According to r2SCAN+rVV10, Hg$_3$BeTe$_4$ in P$\bar{4}$3m has a mean on site force constant (Hg) of 66 N/m, a mean on site force constant (Be) of 80 N/m and a mean on site force constant (Te) of 110 N/m.
According to r2SCAN, AgMgF$_6$ in P$\bar{1}$ has a mean on site force constant (Ag) of 589 N/m, a mean on site force constant (Mg) of 159 N/m and a mean on site force constant (F) of 118 N/m.
According to r2SCAN+U, In$_2$CrF$_6$ in P$\bar{1}$ has a mean on site force constant (In) of 210 N/m, a mean on site force constant (Cr) of 230 N/m and a mean on site force constant (F) of 102 N/m.
According to r2SCAN, LBO (lithium triborate) has a mean on site force constant (Li) of 55 N/m, a mean on site force constant (B) of 627 N/m and a mean on site force constant (O) of 454 N/m.
At the r2SCAN level, Ca2Ta2O7 in Fd-3m shows a mean on site force constant (Ca) of 101 N/m, a mean on site force constant (Ta) of 484 N/m and a mean on site force constant (O) of 216 N/m.
At the r2SCAN+rVV10 level, BaMgTe2 in Pnma shows a mean on site force constant (Ba) of 57 N/m, a mean on site force constant (Mg) of 57 N/m and a mean on site force constant (Te) of 69 N/m.
At the r2SCAN level, ScIn(BO$_3$)$_2$ in R$\bar{3}$ shows a mean on site force constant (Sc) of 240 N/m, a mean on site force constant (In) of 255 N/m, a mean on site force constant (B) of 615 N/m and a mean on site force constant (O) of 331 N/m.
At the r2SCAN level, CoZr$_6$Cl$_{15}$ in Im$\bar{3}$m shows a mean on site force constant (Co) of 302 N/m, a mean on site force constant (Zr) of 213 N/m and a mean on site force constant (Cl) of 81 N/m.
According to r2SCAN+U, Rb$_2$NaVF$_6$ in R$\bar{3}$m has a mean on site force constant (Rb) of 42 N/m, a mean on site force constant (Na) of 66 N/m, a mean on site force constant (V) of 417 N/m and a mean on site force constant (F) of 93 N/m.
According to r2SCAN+U, BaCo$_3$(P$_2$O$_7$)$_2$ in P2$_1$/c has a mean on site force constant (Ba) of 101 N/m, a mean on site force constant (Co) of 155 N/m, a mean on site force constant (P) of 1005 N/m and a mean on site force constant (O) of 355 N/m.
According to r2SCAN, ThOs2Si2 in I4/mmm has a mean on site force constant (Th) of 108 N/m, a mean on site force constant (Os) of 279 N/m and a mean on site force constant (Si) of 220 N/m.
At the r2SCAN level, CoGa3 in P42/mnm shows a mean on site force constant (Co) of 203 N/m and a mean on site force constant (Ga) of 108 N/m.
At the r2SCAN+rVV10 level, K2PtCl6-type cesium hexachlorotechnetate shows a mean on site force constant (Cs) of 31 N/m, a mean on site force constant (Tc) of 293 N/m and a mean on site force constant (Cl) of 80 N/m.
According to r2SCAN+U, MgMo$_2$O$_4$ in Fd$\bar{3}$m has a mean on site force constant (Mg) of 179 N/m, a mean on site force constant (Mo) of 359 N/m and a mean on site force constant (O) of 209 N/m.
At the r2SCAN+rVV10 level, Rb2CuCl3 in Pnma shows a mean on site force constant (Rb) of 37 N/m, a mean on site force constant (Cu) of 41 N/m and a mean on site force constant (Cl) of 53 N/m.
According to r2SCAN+rVV10, Cu$_2$BeSnTe$_4$ in I$\bar{4}$ has a mean on site force constant (Cu) of 70 N/m, a mean on site force constant (Be) of 93 N/m, a mean on site force constant (Sn) of 150 N/m and a mean on site force constant (Te) of 128 N/m.
At the r2SCAN+rVV10 level, LiSrSb in Pnma shows a mean on site force constant (Li) of 37 N/m, a mean on site force constant (Sr) of 63 N/m and a mean on site force constant (Sb) of 74 N/m.
At the r2SCAN level, LaNi in Cmcm shows a mean on site force constant (La) of 61 N/m and a mean on site force constant (Ni) of 35 N/m.
According to r2SCAN+rVV10, CuAu-I ordered InGaAs2 in P-4m2 has a mean on site force constant (In) of 144 N/m, a mean on site force constant (Ga) of 136 N/m and a mean on site force constant (As) of 165 N/m.
At the r2SCAN+U level, layered LiCoO2 in R-3m shows a mean on site force constant (Li) of 54 N/m, a mean on site force constant (Co) of 523 N/m and a mean on site force constant (O) of 259 N/m.
At the r2SCAN+U level, KLi3Fe(C2O4)3 in C2/c shows a mean on site force constant (K) of 16 N/m, a mean on site force constant (Li) of 60 N/m, a mean on site force constant (Fe) of 180 N/m, a mean on site force constant (C) of 885 N/m and a mean on site force constant (O) of 423 N/m.
According to r2SCAN+rVV10, RbEuSiS4 in P212121 has a mean on site force constant (Rb) of 25 N/m, a mean on site force constant (Eu) of 109 N/m, a mean on site force constant (Si) of 297 N/m and a mean on site force constant (S) of 130 N/m.
At the r2SCAN level, Li2CeP2 in P-3m1 shows a mean on site force constant (Li) of 43 N/m, a mean on site force constant (Ce) of 155 N/m and a mean on site force constant (P) of 100 N/m.
At the r2SCAN+rVV10 level, Ba$_3$AlAs$_3$ in Cmce shows a mean on site force constant (Ba) of 59 N/m, a mean on site force constant (Al) of 135 N/m and a mean on site force constant (As) of 84 N/m.